Simulation summary

We ran r²SCAN with HSE06 band edges on neodymium substituting for mercury (Nd(Hg)) in AgGaHg2S4 (space group I-42m, No. 121) (remark: 4f levels left out) and found that its transition level ε(1+/0) measured from the VBM is 1.18 eV and its donor ionization energy (1+/0) is 0.01 eV.
When C on O's site next to Y on Hf's site in monoclinic HfO2 (space group P21/c) is calculated with HSE06 (remark: C_O–Y_Hf(+5) has rearranged away from the named sites; C_O–Y_Hf(+5) may not be converged), the transition level ε(5+/3+) measured from the VBM is 2.30 eV and the transition level ε(5+/3+) measured down from the CBM is 3.38 eV.